crystal  symmetry  functional  result
orthorhombic LaCr2C2  #70  r²SCAN  mean Bader charge on lanthanum atoms 1.43 e; mean Bader charge on chromium atoms 0.99 e; mean Bader charge on carbon atoms -1.70 e
orthorhombic SrCaAgAu  #38  r²SCAN  mean Bader charge on strontium atoms 1.32 e; mean Bader charge on calcium atoms 1.37 e; mean Bader charge on silver atoms -1.15 e; mean Bader charge on gold atoms -1.54 e
rutile IrO2  -  r²SCAN  mean Bader charge on iridium atoms 1.85 e; mean Bader charge on oxygen atoms -0.93 e
C34H30N4S2  P-1  r²SCAN+rVV10  mean Bader charge on carbon atoms 0.11 e; mean Bader charge on hydrogen atoms 0.02 e; mean Bader charge on nitrogen atoms -1.23 e; mean Bader charge on sulfur atoms 0.38 e
Mo3Mn3N  Fd-3m  r²SCAN  mean Bader charge on molybdenum atoms 0.49 e; mean Bader charge on manganese atoms 0.04 e; mean Bader charge on nitrogen atoms -1.57 e
monoclinic ordered Ba3Sb1.5As0.5  #14  r²SCAN+rVV10  mean Bader charge on barium atoms 1.27 e; mean Bader charge on antimony atoms -1.91 e; mean Bader charge on arsenic atoms -1.92 e
orthorhombic Pd2TiSi  #63  r²SCAN  mean Bader charge on palladium atoms -0.88 e; mean Bader charge on titanium atoms 1.51 e; mean Bader charge on silicon atoms 0.25 e
monoclinic C14H10Cl2Cu2N4  #14  r²SCAN+rVV10  mean Bader charge on copper atoms 0.77 e; mean Bader charge on carbon atoms 0.14 e; mean Bader charge on nitrogen atoms -0.75 e; mean Bader charge on hydrogen atoms 0.08 e; mean Bader charge on chlorine atoms -0.69 e
monoclinic P2Se  #11  r²SCAN+rVV10  mean Bader charge on phosphorus atoms 0.12 e; mean Bader charge on selenium atoms -0.24 e
tetragonal PrOs4B4  #86  r²SCAN  mean Bader charge on praseodymium atoms 1.70 e; mean Bader charge on osmium atoms -0.25 e; mean Bader charge on boron atoms -0.17 e
rhombohedral Cs4SrGe3Se9  #146  r²SCAN+rVV10  mean Bader charge on cesium atoms 0.79 e; mean Bader charge on strontium atoms 1.53 e; mean Bader charge on germanium atoms 1.03 e; mean Bader charge on selenium atoms -0.86 e
tetragonal ordered MgIn0.75Al0.25  #123  r²SCAN  mean Bader charge on magnesium atoms 1.47 e; mean Bader charge on indium atoms -1.46 e; mean Bader charge on aluminum atoms -1.48 e
orthorhombic Pd8CuSi2  #71  r²SCAN  mean Bader charge on palladium atoms -0.23 e; mean Bader charge on copper atoms 0.26 e; mean Bader charge on silicon atoms 0.79 e
rhombohedral GeAs2Te4  #166  r²SCAN+rVV10  mean Bader charge on germanium atoms 0.41 e; mean Bader charge on arsenic atoms 0.19 e; mean Bader charge on tellurium atoms -0.20 e
BaMgS2  Cmcm  r²SCAN+rVV10  mean Bader charge on barium atoms 1.49 e; mean Bader charge on magnesium atoms 1.67 e; mean Bader charge on sulfur atoms -1.58 e
rhombohedral FeNi3  #166  r²SCAN  mean Bader charge on iron atoms 0.23 e; mean Bader charge on nickel atoms -0.08 e
rhombohedral Y3Ag2Zn7  #166  r²SCAN  mean Bader charge on yttrium atoms 1.57 e; mean Bader charge on silver atoms -0.62 e; mean Bader charge on zinc atoms -0.50 e
orthorhombic RbCuCdS2  #67  r²SCAN+rVV10  mean Bader charge on rubidium atoms 0.83 e; mean Bader charge on copper atoms 0.33 e; mean Bader charge on cadmium atoms 0.84 e; mean Bader charge on sulfur atoms -1.00 e
Ca2NbPt3Ge4  P-4m2  r²SCAN  mean Bader charge on calcium atoms 1.45 e; mean Bader charge on niobium atoms 1.10 e; mean Bader charge on platinum atoms -1.29 e; mean Bader charge on germanium atoms -0.03 e
orthorhombic Ag3Zn2In  #59  r²SCAN  mean Bader charge on silver atoms -0.20 e; mean Bader charge on zinc atoms 0.16 e; mean Bader charge on indium atoms 0.27 e
orthorhombic SrPt2Zn5  #71  r²SCAN  mean Bader charge on strontium atoms 1.42 e; mean Bader charge on platinum atoms -1.31 e; mean Bader charge on zinc atoms 0.24 e
Mn3Fe2Sn(PO4)6  P1  r²SCAN+U  mean Bader charge on manganese atoms 2.04 e; mean Bader charge on iron atoms 1.58 e; mean Bader charge on tin atoms 2.75 e; mean Bader charge on phosphorus atoms 3.90 e; mean Bader charge on oxygen atoms -1.48 e
orthorhombic Y4Ag3Al  #25  r²SCAN  mean Bader charge on yttrium atoms 1.54 e; mean Bader charge on silver atoms -1.64 e; mean Bader charge on aluminum atoms -1.27 e
monoclinic KCdBe2F8  #12  r²SCAN  mean Bader charge on potassium atoms 0.93 e; mean Bader charge on cadmium atoms 1.55 e; mean Bader charge on beryllium atoms 1.78 e; mean Bader charge on fluorine atoms -0.76 e
Sc2Nb3Si3  Amm2  r²SCAN  mean Bader charge on scandium atoms 1.45 e; mean Bader charge on niobium atoms 0.61 e; mean Bader charge on silicon atoms -1.58 e
rhombohedral Ra2PBr  #166  r²SCAN+rVV10  mean Bader charge on radium atoms 1.40 e; mean Bader charge on phosphorus atoms -1.94 e; mean Bader charge on bromine atoms -0.86 e
monoclinic Sc6GeP2Te3  #12  r²SCAN  mean Bader charge on scandium atoms 1.62 e; mean Bader charge on germanium atoms -1.95 e; mean Bader charge on phosphorus atoms -1.94 e; mean Bader charge on tellurium atoms -1.30 e
orthorhombic Sc6Ir5Ge  #71  r²SCAN  mean Bader charge on scandium atoms 1.62 e; mean Bader charge on iridium atoms -1.74 e; mean Bader charge on germanium atoms -1.02 e
orthorhombic BaAuSn2  #63  r²SCAN  mean Bader charge on barium atoms 1.23 e; mean Bader charge on gold atoms -1.12 e; mean Bader charge on tin atoms -0.05 e
tetragonal Sr4PtAg  #123  r²SCAN  mean Bader charge on strontium atoms 1.17 e; mean Bader charge on platinum atoms -2.56 e; mean Bader charge on silver atoms -2.14 e
rhombohedral Rb3Y3TiS8  #166  r²SCAN+rVV10  mean Bader charge on rubidium atoms 0.81 e; mean Bader charge on yttrium atoms 2.03 e; mean Bader charge on titanium atoms 1.93 e; mean Bader charge on sulfur atoms -1.31 e
monoclinic LaPtSn3  #11  r²SCAN  mean Bader charge on lanthanum atoms 1.52 e; mean Bader charge on platinum atoms -1.40 e; mean Bader charge on tin atoms -0.04 e